compound & space group & method & cell volume V (Z = 3) [Å³] \\
\hline
Fe2P-type Pt2Ge & P-62m & DFT (r2SCAN) & 139.3 \\